First-principles data

| Compound | Symmetry | System | Theory | Result |
|---|---|---|---|---|
| NaI3O8 | No. 81 | chlorine at the oxygen position (Cl_O), Wyckoff position 4h (0.27, 0.43, 0.79) | r2SCAN with HSE06 band edges | zero-phonon energy for hole capture at a centre of charge -1 2.49 eV; lattice reorganization energy λ (h⁺ capture, initial q = -1) 0.91 eV; mean phonon energy ħω for hole capture at q = -1 46 meV; Huang–Rhys factor S (lower bound, hole capture, q = -1) 19.9; classical activation energy for non-radiative capture of a hole by the defect with charge -1 0.67 eV; photoluminescence peak energy for radiative recombination of a valence-band hole with the defect in charge state -1 1.57 eV |
| Co4NiPt5 | No. 123 | - | DFT-r2SCAN | log-log slope of magnetic moment versus volume 0.46; B 229 GPa |